formula & space group & functional & theoretical E$_{g}$ (direct) [eV] \\
\hline
RuSe$_{2}$ & No. 58 & HSEsol & 1.908 \\
TiNiGe half-Heusler & - & GW (G0W0 from PBE) & 2.032 \\